{"compound": "Pna21 CdP2(100) on Pm-3m SrTiO3(110)", "method": "r2SCAN+rVV10 with HSE06 band edges", "Ev(CdP2) - Ev(SrTiO3) [eV]": 2.47, "Ec(CdP2) - Ec(SrTiO3) [eV]": 1.25}
{"compound": "CsY(SeO3)Cl2", "space_group": "P21/c, No. 14", "method": "r2SCAN and r2SCAN+rVV10", "highest LO frequency of the IR-active modes [1/cm]": 869}
{"compound": "calcium thioaluminate (CaAl2S4)", "space_group": "Pnma, No. 62", "system": "temperature: 600 K", "method": "DFT (r2SCAN)", "κ_lat [W/m·K]": 2.0, "isotopically pure lattice thermal conductivity [W/m·K]": 2.1, "κL at 100 nm grain size [W/m·K]": 1.7, "lattice thermal diffusivity (D_lat) [mm²/s]": 1.1, "CV per unit volume [MJ/(m³ K)]": 1.85, "specific-heat-weighted anharmonic phonon linewidth in percent of frequency": 4.5}
{"compound": "Li3CuFe2O6", "space_group": "C2/m, No. 12", "method": "r2SCAN+U", "energy above hull (E_hull) [meV/atom]": 28, "calculated density [g/cc]": 4.51}
{"compound": "Fe15Pd44Be", "space_group": "P4/m, No. 83", "method": "DFT (r2SCAN)", "formation energy from the elements [eV atom⁻¹]": -0.16}
{"compound": "RbAlPH", "space_group": "P63mc, No. 186", "system": "+3% biaxial strain in (0001), no Poisson relaxation", "method": "DFT (LDA)", "softest optical mode frequency at q = 0 (negative if unstable) [1/cm]": 62.32}
{"compound": "Pt2Te", "space_group": "P63/mmc, No. 194", "method": "DFT (r2SCAN)", "max. phonon frequency [1/cm]": 192, "average phonon wavenumber [1/cm]": 115, "Debye temperature from the mean phonon frequency [K]": 220, "largest phonon band gap [1/cm]": 0, "zero-point energy correction [meV/atom]": 21.3, "gravimetric heat capacity at constant volume (298 K) [J g⁻¹ K⁻¹]": 0.140}
{"compound": "Hf4AuGeN2", "space_group": "P-6m2", "method": "DFT (r2SCAN)", "DOS at EF [per eV per atom]": 0.33}
{"compound": "MgI2 on GeI2", "method": "HSE06 with r2SCAN's spin-orbit shift", "calculated band gap of GeI2 [eV]": 2.66, "calculated band gap of MgI2 [eV]": 4.25}
{"compound": "MgPtAl5", "space_group": "P4/mmm, No. 123", "method": "DFT (PBEsol)", "softest optical mode frequency at q = 0 (negative if unstable) [1/cm]": 126.7}
{"compound": "CsPuO4", "space_group": "P21/c", "method": "r2SCAN shifted to the HSE06 gap", "long-wavelength refractive index": 2.04, "high-frequency dielectric constant": 4.17, "RI at 589 nm": 2.13, "Δn(λ → ∞)": 0.065, "589 nm birefringence": 0.092, "Vd": 14}
{"compound": "Ag2Au3S3", "space_group": "C2", "method": "r2SCAN+rVV10", "remark": "metallic, and in good metals electrons carry most of the heat", "K/μ": 4.22, "longitudinal wave speed cL [km s⁻¹]": 2.56, "shear-wave speed cs [km s⁻¹]": 1.09, "average sound velocity [km s⁻¹]": 1.23, "θ_Debye [K]": 131, "κL,min [W/m·K]": 0.34}